Calculated properties

| crystal | symmetry | system | functional | migration barrier Em for 3D percolation [eV] |
|---|---|---|---|---|
| post-perovskite calcium iridate | - | V_O migration, path: the easiest that leads in all three directions | r²SCAN on a learned potential's paths | 2.61 |
| rutile magnesium fluoride | - | interstitial Mg diffusion, ion charge: 2, path: the easiest that leads in all three directions | r²SCAN on a learned potential's paths | 0.54 |
| Cu2AgF6 | C2/m | V_Ag migration, path: the easiest that leads in all three directions | r²SCAN on a learned potential's paths | 1.38 |